DFT results

crystal & symmetry & method & result \\
\hline
Ag$_3$Mg$_2$SbO$_6$ & P3$_1$12 & DFT-r2SCAN & powder d$_{eff}$ 0.00 pm/V; maximum SHG coefficient d for parallel pump and harmonic polarizations 0.01 pm/V; nonlinear optical Miller delta δ$_M$ 0.000 pm/V \\
InSbSe & Cm & DFT-r2SCAN & powder d$_{eff}$ 72.5 pm/V; maximum SHG coefficient d for parallel pump and harmonic polarizations 132 pm/V; nonlinear optical Miller delta δ$_M$ 0.054 pm/V \\
cristobalite-type germanium dioxide & P4$_1$2$_1$2 & DFT-r2SCAN & powder d$_{eff}$ 0.00 pm/V; maximum SHG coefficient d for parallel pump and harmonic polarizations 0.00 pm/V \\
Sr4Al6O12(SO4) & I-43m & DFT-r2SCAN & powder d$_{eff}$ 0.38 pm/V; maximum SHG coefficient d for parallel pump and harmonic polarizations 0.52 pm/V; refractive index n 1.589; nonlinear optical Miller delta δ$_M$ 0.108 pm/V \\
CaYAsSe & R3m & DFT-r2SCAN & powder d$_{eff}$ 18.4 pm/V; maximum SHG coefficient d for parallel pump and harmonic polarizations 27.7 pm/V; nonlinear optical Miller delta δ$_M$ 0.048 pm/V \\
Pb$_5$I$_2$F$_8$ & R3m & DFT-r2SCAN & powder d$_{eff}$ 4.32 pm/V; maximum SHG coefficient d for parallel pump and harmonic polarizations 4.80 pm/V; nonlinear optical Miller delta δ$_M$ 0.108 pm/V \\
C12H22CaO14 & C2 & DFT-r2SCAN & powder d$_{eff}$ 0.25 pm/V; maximum SHG coefficient d for parallel pump and harmonic polarizations 0.41 pm/V; nonlinear optical Miller delta δ$_M$ 0.072 pm/V \\
Ag$_2$GaAlS$_4$ & I$\bar{4}$ & DFT-r2SCAN & powder d$_{eff}$ 8.39 pm/V; maximum SHG coefficient d for parallel pump and harmonic polarizations 11.5 pm/V; nonlinear optical Miller delta δ$_M$ 0.080 pm/V \\
Pb$_5$Zr$_4$TiO$_{15}$ (PZT 80/20) & Cm & DFT-r2SCAN & powder d$_{eff}$ 4.91 pm/V; maximum SHG coefficient d for parallel pump and harmonic polarizations 8.20 pm/V; nonlinear optical Miller delta δ$_M$ 0.053 pm/V \\
MgZnSeS & R3m & DFT-r2SCAN & powder d$_{eff}$ 7.01 pm/V; maximum SHG coefficient d for parallel pump and harmonic polarizations 10.2 pm/V; nonlinear optical Miller delta δ$_M$ 0.115 pm/V \\
BaMgSiO$_4$ (barium magnesium orthosilicate) & P6$_3$ & DFT-r2SCAN & powder d$_{eff}$ 0.79 pm/V; maximum SHG coefficient d for parallel pump and harmonic polarizations 1.31 pm/V; nonlinear optical Miller delta δ$_M$ 0.136 pm/V \\
Rb$_2$Be$_2$Si$_2$O$_7$ & Pnn2 & DFT-r2SCAN & powder d$_{eff}$ 0.10 pm/V; maximum SHG coefficient d for parallel pump and harmonic polarizations 0.15 pm/V; nonlinear optical Miller delta δ$_M$ 0.035 pm/V \\